First-principles data

1. Mg3LaAl8 (No. 156), Ge on the Al site (site 1 of 4), 4.17% Ge: PBEsol density of electronic states g(E) within roughly 0.4 eV on either side of the Fermi level 0.430 states/eV per atom
2. FeIn2 (No. 69): vdW-DF-cx (remark: not the ground state) density of electronic states g(E) within roughly 0.4 eV on either side of the Fermi level 0.732 states/eV per atom, max. atomic spin moment ms 1.846 μ_B